When Zr4Ti2NbN7 (space group #166) is calculated with r²SCAN, the E_f is -1.79 eV per atom.
We ran r2SCAN+U on Ca2LaMoO6 (space group #14) and found that its principal EFG component Vzz at the Ca site is -3.51 ×10²¹ V/m², its ηQ(Ca) is 0.89, its abs(CQ) for Ca is 3.46 MHz, its highest pure quadrupole resonance frequency of calcium is 0.679 MHz, its principal EFG component Vzz at the La site is -13.6 ×10²¹ V/m² and its ηQ(La) is 0.60.